Within HISS, cubic perovskite calcium titanate is found to have a volume of the conventional unit cell of 56.10 Å³ and a number of formula units Z of 1.

Within PBEsol, Na2CsAsSe4 (I-42m) is found to have a volume of the conventional unit cell (16 atoms) of 502.2 Å³.

Within r2SCAN, Pt9MnTi2 (P4/mmm) is found to have a volume of the conventional unit cell of 180.4 Å³ and a number of atoms in the cell of 12.

Within r2SCAN+rVV10, In2Zn2N3F (P-4m2) is found to have a volume of the conventional unit cell of 111.9 Å³ and a number of atoms in the cell of 8.

HfGeTiSiO8 (I-4m2) was studied in PBEsol, where its volume of the conventional unit cell equals 259.9 Å³, its number of formula units Z equals 2 and its volume per atom equals 10.83 Å³.

Ti2Co3Zn (P-3m1) was studied in PBEsol, where its volume of the conventional unit cell (12 atoms) equals 144.1 Å³.

Nb2MoZn6 (P63/mmc) was studied in r2SCAN, where its volume of the conventional unit cell equals 517.0 Å³ and its number of atoms in the cell equals 36.

Within r2SCAN+rVV10, cotunnite-type CaH2 (Pnma) is found to have a volume of the conventional unit cell of 140.0 Å³ and a number of formula units Z of 4.